Calculated properties

Within r²SCAN, La2IrInC (P4/mmm) is found to have an In 5s orbital occupancy per atom of 1.2, a normalized first moment of the occupied In 5s projected density of states about EF of -5.64 eV, an In 5p orbital occupancy per atom of 1.9, a normalized first moment of the occupied In 5p projected density of states about EF of -1.65 eV, a C 2p orbital occupancy per atom of 3.2 and a normalized first moment of the occupied C 2p projected density of states about EF of -3.68 eV. rhombohedral MgCdPd3Si (R3m) (uniaxial strain ε = -0.8% along [1-100]) was studied in GGA-PBEsol (remark: without LO-TO splitting), where its highest phonon wavenumber at q = 0 (without LO–TO splitting) equals 370 cm-1. orthorhombic Lu(SeO3)Cl (Pnma) was studied in r²SCAN, where its electric field gradient Vzz at Cl equals 6.37 ×10²¹ V/m², its EFG asymmetry parameter η at the Cl site equals 0.29, its absolute value of the nuclear quadrupole coupling constant of chlorine equals 12.6 MHz and its highest-frequency Cl NQR line equals 6.38 MHz. Within M06-SX, orthorhombic MgCdZnSe3 (Imm2) is found to have a computed VBM–CBM gap of 2.5 eV. monoclinic Pr2Te4O11 (C2/c) was studied in r²SCAN, where its electron effective mass at 14° from the c axis equals 1.0 m_0, its electron effective mass along the b axis equals 3.4 m_0 and its me* (14° from a*) equals 4.0 m_0. A Mg-on-Ti substitution in cubic ZrTiMoCu (F-43m) (1-in-8 replacement) was studied in GGA-PBEsol, where its near-Fermi-level density of states (DOS, window half-width ≈ 0.4 eV) equals 0.728 states/eV per atom. rhombohedral CaMgPt2O6 (R3) was studied in GGA-PBEsol, where its computed VBM–CBM gap equals 1.1 eV. Within r²SCAN+rVV10, CoCuAg8 (Cmmm) (remark: not the ground state) is found to have a near-Fermi-level density of states (DOS, window half-width ≈ 0.2 eV) of 0.266 states/eV per atom, a spin polarization near the Fermi level of -3.75 % and a largest on-site spin moment of 2.004 Bohr magnetons. rhombohedral GdInPo2 (R-3m) was studied in r²SCAN+rVV10, where its net magnetic moment μ equals 0.0 μ_B/atom. Within r²SCAN, monoclinic Fe2Ni6Rh (C2/m) is found to have a density of electronic states at εF of 0.70 per eV per atom. cubic CsMn(CN)3 (Fm-3m) (temp. 600 K) was studied in r²SCAN, where its cubic anharmonicity of the forces at classical thermal amplitudes as a percentage of the harmonic term equals 21. Within HSE, Gd12Al12O35 (Pm) is found to have a computed VBM–CBM gap of 3.3 eV. Within r²SCAN+SOC, monoclinic La3BiO3 (C2/m) is found to have a r2SCAN Eg w/ SOC of 0.68 eV. tetragonal MoFe2ScN (P4/mmm) was studied in mBEEF (remark: not the ground state), where its V/N equals 13 Å3/atom. monoclinic Pt8Al2Sb (C2/m) was studied in r²SCAN, where its shear modulus G equals 42.4 GPa, its Young's modulus of elasticity equals 118 GPa, its Poisson's ratio (μ) equals 0.39, its ρ equals 16.7 g/cc, its incompressibility K equals 172 GPa and its universal anisotropy index (5G_V/GR + KV/KR − 6) equals 2.7. Within GGA-PBEsol, orthorhombic MgAs2 (Pna2_1) is found to have a lowest Γ-point phonon frequency excluding acoustic modes (imaginary reported as negative) of 34.52 cm-1, an orientationally averaged electronic relative permittivity εr,∞ of 9.397 and a directionally averaged long-wavelength refractive index of 3.066. Within r²SCAN, Sc4Rh2PtGa (R-3m) is found to have a volume-normalised absorption cross-section of a small spherical particle in water over 400–700 nm of 22 μm²/μm³ and a volume-normalised absorption cross-section of a small spherical particle in water over 700–1350 nm of 6.6 μm²/μm³. tetragonal BaLa4 (I4/mmm) was studied in r²SCAN, where its Ba 5d partial density of states at the Fermi level per eV per Ba atom equals 1.16, its La 5d partial density of states at the Fermi level per eV per La atom equals 0.84 and its La 4f partial density of states at the Fermi level per eV per La atom equals 0.085. YCo3Si2 (P6/mmm) was studied in r²SCAN, where its hyperbolic spectral bandwidth Δ(ħω) equals 0.00 eV and its mean interband ε″ (800–2500 nm) equals 29. tetragonal Sc3AgO (I4/mcm) was studied in r²SCAN, where its density of electronic states at εF equals 0.27 per eV per atom. Within r²SCAN, tetragonal AgZr3 (I4/mmm) is found to have a lowest Γ-point phonon frequency excluding acoustic modes (imaginary reported as negative) of 69.49 cm-1. triclinic C15H18N2O2S (P-1) was studied in r²SCAN+rVV10 shifted to the HSE06 gap, where its optical absorption edge at 1 μm⁻¹ (direct transitions only) equals 3.98 eV, its computed optical absorption onset relative to Eg equals 0.04 eV, its optical absorption edge at 10 μm⁻¹ (direct transitions only) equals 4.06 eV, its linear absorption coefficient (direct transitions, 589 nm) equals 0.00 per μm and its photovoltaic efficiency limit of a 0.5 μm film from direct optical transitions equals 0.0 %. Within WC, tetragonal LaMn2GeSi (I4mm) (+0.5% (001) biaxial strain) is found to have a net magnetic moment μ of 0.7 μ_B/atom. tetragonal Ag4Se (I4/m) was studied in r²SCAN, where its electric field gradient Vzz at Ag equals 2.54 ×10²¹ V/m², its EFG asymmetry parameter η at the Ag site equals 0.45, its electric field gradient Vzz at Se equals -11.1 ×10²¹ V/m² and its EFG asymmetry parameter η at the Se site equals 0.00.